Simulation summary

ordered Mg₀.₈Zn₀.₂O in R3̄m by MACE-MPA-0 (machine-learned potential) → cell volume (hexagonal axes) 292.5 Å³, number of atoms in the cell 30
Pt3Pb2Te2 in P-3m1 by r2SCAN+rVV10 → volume of the conventional unit cell (Z = 1) 162.5 Å³
In₃Sc₆Cd₂Mg in C2/m by r2SCAN+SOC → volume of the conventional unit cell 532.0 Å³, number of formula units Z 2
NiPt₃Si₄ in P2₁/m by PET-OMat-S (machine-learned potential) → unit cell volume 232.6 Å³, number of formula units Z 2
Mg4As2Te in Fd-3m by HSEsol → unit cell volume (Z = 8) 1447 Å³, volume per atom 25.84 Å³
Co₉NbTaTi in Amm2 by PET-OMat-S (machine-learned potential) → unit cell volume (24 atoms) 284.3 Å³, volume per atom 11.85 Å³
hexagonal Laves phase zirconium dialuminide by BEEF-vdW → cell volume (12 atoms) 212.3 Å³
Y18Cu6TiSi5S42 in R3 by HSEsol → cell volume V (hexagonal axes, 216 atoms) 4199 Å³
HfZrV2Sn2 in Cmcm by r2SCAN+D3(BJ)-ATM+SOC → volume of the unit cell (24 atoms) 459.5 Å³
Ga₃Cu₃Ti₂Hf in Amm2 by r2SCAN+SOC → conventional cell volume 267.7 Å³, number of formula units Z 2, volume per atom 14.87 Å³
Sc₃GaN₃As in P3m1 by PBEsol → unit-cell volume (Z = 1) 126.7 Å³, volume per atom 15.84 Å³
NbLaSr₂O₆ in R3̄ by MACE-MPA-0+D3(BJ) (machine-learned potential) → volume of the unit cell (hexagonal axes) 460.7 Å³, number of atoms in the cell 30
Ti₂RuBi₃O₉ in C2/m by PBEsol → unit cell volume (30 atoms) 371.6 Å³
BeZnS2 in P-4m2 by PBEsol → conventional cell volume (Z = 1) 66.18 Å³
SnCs₂I₂Br₄ in I4/mmm by r2SCAN → cell volume (18 atoms) 722.7 Å³
PtAgPS₂ in P2₁/c by HSE06 → cell volume (Z = 4) 419.0 Å³
Mn₂NbO₆ in C2/m by rVV10 → cell volume V (18 atoms) 207.8 Å³
AuScTe₂ in R3̄m by PET-MAD-S 1.6 (machine-learned potential) → unit cell volume (hexagonal axes) 311.1 Å³, number of formula units Z 3
Al₂Ga₂YLa in P3̄m1 by PBEsol → volume of the unit cell 133.1 Å³, number of formula units Z 1, volume per atom 22.19 Å³
MgZr4O9 in C2/m by r2SCAN → conventional cell volume (56 atoms) 660.8 Å³
Pb₂Ge in Fm3̄m by r2SCAN → unit cell volume 366.0 Å³, number of formula units Z 4, volume per atom 30.50 Å³
Pb4Se3Te in C2/m by GFN1-xTB (tight binding) → cell volume 430.0 Å³, number of atoms in the cell 16, volume per atom 26.88 Å³
CaZnCu4 in Cmmm by r2SCAN → unit-cell volume 183.0 Å³, number of atoms in the cell 12, volume per atom 15.25 Å³
CsAgCl3 in I4/mcm by r2SCAN+rVV10 → volume of the conventional unit cell 535.0 Å³, number of formula units Z 4
SnGe₂O₆ in P4₂/mnm by HSE06 → unit cell volume 182.7 Å³, number of atoms in the cell 18
TcSiO4 in Cmmm by r2SCAN → volume of the unit cell 223.4 Å³, number of atoms in the cell 24, volume per atom 9.310 Å³
zirconium silicate (ZrSiO₄) in F4̄3m by SCAN → conventional cell volume (Z = 4) 558.0 Å³, volume per atom 23.25 Å³
Ti₂HfGeO₈ in Pmmm by SevenNet-l3i5 (machine-learned potential) → cell volume 132.7 Å³, number of atoms in the cell 12
Sr₆N₂Te₃ in I4/mmm by r2SCAN → volume of the unit cell (Z = 2) 682.2 Å³
SnGe₂SiO₈ in C2/m by PBEsol → unit cell volume 231.1 Å³, number of formula units Z 2, volume per atom 9.631 Å³
InTlRb₂Br₄ in P2/m by PBEsol → volume of the conventional unit cell 300.0 Å³, number of formula units Z 1, volume per atom 37.50 Å³
C₂₈H₂₈MnN₆O₁₂ in P1̄ by r2SCAN+rVV10 → conventional cell volume 692.2 Å³, number of atoms in the cell 75